Formula & Symmetry & System & Functional & Result \\
\hline
C8H18Cu3N12O6S2 & P-1 & - & r²SCAN+rVV10 & magnetic moment 0.06 μB per atom \\
Fe3Pd13 & Amm2 & Pt_Pd (site 3 of 7), 1 in 26 & HSE06 & DOS within ~0.4 eV of EF 0.426 states/eV per atom; spin polarization near EF -50.24 %; total spin moment ms of the cell 28.91 μB; highest spin magnetic moment among all atomic sites 3.825 μB \\
SrV3O7 & Pnma & V 2p core level, reference: vanadium, in space group 229 & r2SCAN & initial-state shift 1.19 eV \\
Ca2Rh4GaGe3 & P-4m2 & - & r2SCAN & second-order elastic constant C11 172 GPa; second-order elastic constant C12 91.4 GPa; second-order elastic constant C13 112 GPa; second-order elastic constant C33 168 GPa; second-order elastic constant C44 38.9 GPa; second-order elastic constant C66 52.1 GPa \\